Simulation summary

r2SCAN run on Ti4VRu3 (Pmmm) finished: maximum sphere-projected spin moment = 1.90 μB
r2SCAN+U run on KBa2Cr2F11 (I4/mmm) finished: maximum sphere-projected spin moment = 2.37 μB
r2SCAN+rVV10 run on RbGdBeSe3 (Cmcm) finished: maximum sphere-projected spin moment = 6.97 μB, energy difference E_non-AM − EAM between the most stable non-altermagnetic and altermagnetic orders = -1.1 meV per magnetic atom
r2SCAN run on Ti2FePdCu2Al2 (P-4m2) finished: maximum sphere-projected spin moment = 1.93 μB
r2SCAN+rVV10 run on SrVP (P4/nmm) finished: maximum sphere-projected spin moment = 1.04 μB
r2SCAN+rVV10 run on Rb2Y2PuS6 (C2/m) finished: maximum sphere-projected spin moment = 3.99 μB
r2SCAN run on CrFe3Al2 (Cmmm) finished: maximum sphere-projected spin moment = 2.33 μB
r2SCAN run on Nb2Fe3Si (P63/mmc) finished: maximum sphere-projected spin moment = 2.29 μB, energy difference E_non-AM − EAM between the most stable non-altermagnetic and altermagnetic orders = -246 meV per magnetic atom